formula	system	functional	remark	result
a-Al₁₈.₁₈O₆₃.₆₄Zr₁₈.₁₈	S_O	HSE	this method missed its lab check; a learned potential made the glass	σ[ε_vert(+1→+2) − E_VBM] over sites 0.28 eV; σ[ε_vert(+1→0) − E_VBM] over sites 0.38 eV; σ[ε_vert(0→+1) − E_VBM] over sites 0.09 eV
amorphous HfAl2O5	H on O's site	HSE	this method missed its lab check; a learned potential made the glass; only 3 of 6 sites gave a value	σ[ε_vert(0→+1) − E_VBM] over sites 0.41 eV
amorphous GeO2	Nb on Ge's site	HSE	this method missed its lab check; a learned potential made the glass	σ[ε_vert(0→+1) − E_VBM] over sites 0.27 eV; σ[ε_vert(-1→0) − E_VBM] over sites 1.39 eV
amorphous Sc2O3	N on O's site	HSE	this method missed its lab check; a learned potential made the glass	σ[ε_vert(0→+1) − E_VBM] over sites 0.26 eV; σ[ε_vert(0→-1) − E_VBM] over sites 0.23 eV; σ[ε_vert(-1→0) − E_VBM] over sites 0.15 eV
a-Ga₄₀O₆₀	B_Ga	HSE	this method missed its lab check; a learned potential made the glass; only 3 of 6 sites gave a value	σ[ε_vert(+1→0) − E_VBM] over sites 0.18 eV
a-O₆₆.₆₇Te₃₃.₃₃	Agᵢ	HSE	this method missed its lab check; a learned potential made the glass; only 2 of 6 sites gave a value	σ[ε_vert(+1→0) − E_VBM] over sites 0.05 eV
a-Al₂₈.₅₇Mg₁₄.₂₉O₅₇.₁₄	Cᵢ	HSE	this method missed its lab check; a learned potential made the glass	σ[ε_vert(-3→-2) − E_VBM] over sites 0.48 eV
amorphous TiO2	interstitial Au	HSE	this method missed its lab check; a learned potential made the glass	σ[ε_vert(+3→+2) − E_VBM] over sites 0.37 eV; σ[ε_vert(+2→+3) − E_VBM] over sites 0.27 eV; σ[ε_vert(+2→+1) − E_VBM] over sites 0.21 eV; σ[ε_vert(+1→+2) − E_VBM] over sites 0.19 eV
amorphous ZrO2	Os on Zr's site	HSE	this method missed its lab check; a learned potential made the glass	σ[ε_vert(-1→-2) − E_VBM] over sites 0.28 eV; σ[ε_vert(-2→-1) − E_VBM] over sites 0.22 eV
amorphous WO3	Ce on W's site	HSE	this method missed its lab check; a learned potential made the glass; only 3 of 6 sites gave a value	σ[ε_vert(-1→-2) − E_VBM] over sites 0.19 eV
a-N₁₈.₁₈O₄₅.₄₅Si₃₆.₃₆	Bi_Si	HSE	this method missed its lab check in oxides; a learned potential made the glass; HSE06 spreads holes too much in silica; only 2 of 6 sites gave a value	σ[ε_vert(0→+1) − E_VBM] over sites 0.36 eV; σ[ε_vert(-1→0) − E_VBM] over sites 0.52 eV